According to r²SCAN, AuZrMg2 (P-3, #147) has a density of 6.83 g cm⁻³, a decomposition energy (negative if stable) of 21 meV/atom, a cohesive energy of 3.53 eV per atom and a density of states at the Fermi level of 0.48 per eV per atom.
According to HSE06, an In-on-Mg antisite defect (InMg) in spinel magnesium thioindate has a (-1/+1) charge transition level above the VBM of 2.54 eV and a (-1/+1) charge transition level below the CBM of 0.21 eV.
At the r²SCAN+rVV10 level, C3H2F3N (P212121, #19) shows a fluorine 2p occupation number per atom of 5.3 and a F 2p-band center vs. VBM (occupied states) of -4.25 eV.
According to r²SCAN, NbIrMgO6 (P42nm, #102) has a K_0 of 194 GPa.
According to r²SCAN, Na2Mg(SeO4)2·2H2O (P-1, #2) has a conduction-band Fröhlich electron–phonon coupling constant of 3.13, an electron polaron stabilization energy of 176 meV, an electron-polaron mass m_pol of 1.1 m_e and an effective longitudinal optical phonon frequency of 54 meV.
At the r²SCAN + spin-orbit coupling level, p-type conduction in InAuGeS3 (Cmcm, #63) (remark: The undoped crystal's own electrons and holes change the coefficient by 10 μV/K or more up to 10¹⁸ per cm³ at 900 K, and the second set's often at heavier doping and lower temperature too. Those values hang on the gap, and on giving electrons and holes the same relaxation time. r2SCAN usually makes a gap too narrow. HSE06 gives these bands a gap of 1.23 eV) shows a Seebeck coefficient S at T = 300 K and doping concentration 1e+18 cm⁻³ of 482 μV/K, a Seebeck coefficient S at T = 300 K and doping concentration 1e+19 cm⁻³ of 286 μV/K, a Seebeck coefficient S at T = 300 K and doping concentration 1e+20 cm⁻³ of 107 μV/K and a Seebeck coefficient S at T = 300 K and doping concentration 1e+21 cm⁻³ of 21 μV/K.
At the r²SCAN level, Au5Pt5Sr2 (Pmmm, #47) shows a stiffness coefficient c44 of 52.6 GPa, a stiffness coefficient c55 of 38.5 GPa and a stiffness coefficient c66 of 52.2 GPa.
According to LDA, Al5InAs6 (P-31m) (-3% uniaxial strain along [1-100]) has a near-Fermi-level density of states (DOS, window half-width ≈ 0.4 eV) of 0.295 states/eV per atom, a strain energy per atom of 3.737 meV/atom and a uniaxial stress (tension positive) of -2.134 GPa.